Calculated properties

[r²SCAN50] tetragonal MgC2 (magnesium carbide) (P4_2/mnm, No. 136), +0.75% biaxial strain in the (110) plane: calculated direct gap Eg,dir = 6.633 eV
[r2SCAN meta-GGA] orthorhombic Na2HgF6 (sodium mercury fluoride) (Pnnm, No. 58): electric field gradient Vzz at Na = 0.23 ×10²¹ V/m², asymmetry parameter of the electric field gradient at Na = 0.86, abs(CQ) for Na = 0.570 MHz, position of the highest-frequency peak in the sodium NQR spectrum = 0.318 MHz
[r²SCAN+SOC] orthorhombic LiSrTa2O6(OH) (Ama2, No. 40), mobile holes (h⁺): highest power factor normalised by the relaxation time at room temperature = 16 ×10¹⁰ W/(m K² s), highest power factor normalised by the relaxation time at 600 K = 38 ×10¹⁰ W/(m K² s), highest power factor normalised by the relaxation time at 900 K = 49 ×10¹⁰ W/(m K² s)
[HSE06 hybrid DFT] Ba4MgSi2N6 (Fddd), Mg vacancy: ε(0/-1) − Ev = 0.71 eV, Ec − ε(0/-1) = 1.85 eV, ε(-1/-2) − Ev = 0.96 eV, Ec − ε(-1/-2) = 1.59 eV